Computed values

r2SCAN+rVV10 run on Ge2 S1 Se1 (space group R3m, no. 160) finished: conventional cell volume (hexagonal axes, 12 atoms) = 260.6 Å³
r2SCAN run on Cd1 Mg4 S4 Se1 (space group I-4, no. 82) finished: unit cell volume = 477.6 Å³, number of formula units Z = 2
LAK run on Ag2LaCu (space group F-43m) finished: volume of the conventional unit cell = 372.8 Å³, number of atoms in the cell = 16
PBE run on HfTaCr4 (space group P63/mmc) finished: volume of the unit cell (Z = 4) = 343.9 Å³
PBE+D3(BJ) run on potassium (K) (space group Im-3m, no. 229) finished: unit cell volume = 137.4 Å³, number of atoms in the cell = 2
PBEsol run on Cu1 O3 Ta1 (space group R-3, no. 148) finished: unit cell volume (hexagonal axes, 30 atoms) = 340.9 Å³
r2SCAN+rVV10 run on In2 Se2 Te1 (space group I4_1md, no. 109) finished: unit cell volume = 678.0 Å³, number of atoms in the cell = 20
PBEsol run on Ca1 Ni2 P2 (space group I4/mmm, no. 139) finished: conventional cell volume = 138.1 Å³, number of formula units Z = 2
PBEsol run on bcc indium finished: cell volume V (2 atoms) = 51.57 Å³
r2SCAN0 run on Cd1 Cs2 Se8 Sn3 (space group P2_12_12_1, no. 19) finished: unit cell volume (Z = 4) = 1975 Å³
r2SCAN+rVV10 run on Br6 Ga1 In1 Tl2 (space group R-3, no. 148) finished: volume of the unit cell (hexagonal axes) = 982.8 Å³, number of formula units Z = 3
rVV10 run on At6 Ga1 In1 (space group C2, no. 5) finished: unit-cell volume (16 atoms) = 662.1 Å³
PBEsol run on ullmannite-type PdSbSe finished: volume of the unit cell = 251.6 Å³, number of formula units Z = 4
r2SCAN run on Rh1 Si1 Sr1 (space group P2_13, no. 198) finished: cell volume V = 271.0 Å³, number of formula units Z = 4
SevenNet-l3i5+D3(BJ) (machine-learned potential) run on MgSnSi2O6 (space group R3) finished: cell volume (hexagonal axes, Z = 3) = 376.4 Å³
r2SCAN+U+rVV10 run on Cu2O (space group P21/m) finished: volume of the unit cell (Z = 6) = 227.7 Å³, volume per atom = 12.65 Å³
N12 run on Si1 Zr3 (space group I4/mmm, no. 139) finished: cell volume V (8 atoms) = 156.7 Å³, volume per atom = 19.59 Å³
r2SCAN run on Al20 Li2 Mg1 (space group Cmmm, no. 65) finished: unit cell volume (Z = 4) = 1489 Å³, volume per atom = 16.18 Å³
r2SCAN+U run on C2 Mn1 O6 Sr1 (space group P6_3/m, no. 176) finished: unit cell volume = 244.4 Å³, number of atoms in the cell = 20
r2SCAN run on Co3 Ga16 Gd4 (space group P4/mmm, no. 123) finished: cell volume V (Z = 1) = 397.9 Å³, volume per atom = 17.30 Å³
PBE run on Hg2 Te3 Zn1 (space group Imm2, no. 44) finished: conventional cell volume (Z = 2) = 407.9 Å³
OFR2 run on Ni3Si (space group Pm-3m) finished: unit-cell volume = 41.44 Å³, number of formula units Z = 1
MACE-MPA-0 (machine-learned potential) run on In1 S2 Sb1 (space group P4/mmm, no. 123) finished: cell volume V (4 atoms) = 94.52 Å³
optB88-vdW run on AuN2Te (space group P-1) finished: volume of the conventional unit cell (8 atoms) = 213.5 Å³